Computed values

alpha-quartz silicon(IV) oxide, Ge–S complex (GeSi–SO); DFT (r2SCAN); pair binding energy (positive if bound) for Ge(Si)^0 + S(O)^+ → (Ge(Si)–S(O))^+ 0.48 eV; pair binding energy (positive if bound) for Ge(Si)^0 + S(O)^0 → (Ge(Si)–S(O))^0 0.67 eV; pair binding energy (positive if bound) for Ge(Si)^- + S(O)^0 → (Ge(Si)–S(O))^- 1.01 eV
m-zirconium oxide, C–H complex (C(O)–H(i)); PBE0; pair binding energy (positive if bound) for C(O)^2+ + H(i)^+ → (C(O)–H(i))^3+ 1.14 eV; pair binding energy (positive if bound) for C(O)^0 + H(i)^+ → (C(O)–H(i))^+ 1.64 eV; pair binding energy (positive if bound) for C(O)^2- + H(i)^+ → (C(O)–H(i))^- 1.62 eV; pair binding energy (positive if bound) for C(O)^2- + H(i)^- → (C(O)–H(i))^3- -0.28 eV
2H-aluminium nitride, Ga–Y complex (GaAl–YAl); hybrid DFT (HSE06); pair binding energy (positive if bound) for Fermi level at the valence band maximum 0.01 eV; pair binding energy (positive if bound) for Fermi level in the middle of the gap -0.01 eV; pair binding energy (positive if bound) for Fermi level at the conduction band minimum -0.01 eV; pair binding energy (positive if bound) for neutral pair from neutral constituents -0.01 eV
ordered Hf0.5Zr0.5O2 (space group Pc), F–W complex (FO–WHf), atomically ordered alloy; DFT (r2SCAN); pair binding energy (positive if bound) for F(O)^+ + W(Hf)^2+ → (F(O)–W(Hf))^3+ -0.43 eV; pair binding energy (positive if bound) for F(O)^+ + W(Hf)^+ → (F(O)–W(Hf))^2+ -0.24 eV; pair binding energy (positive if bound) for F(O)^+ + W(Hf)^0 → (F(O)–W(Hf))^+ -0.01 eV; pair binding energy (positive if bound) for F(O)^+ + W(Hf)^- → (F(O)–W(Hf))^0 0.29 eV; pair binding energy (positive if bound) for F(O)^+ + W(Hf)^2- → (F(O)–W(Hf))^- 0.57 eV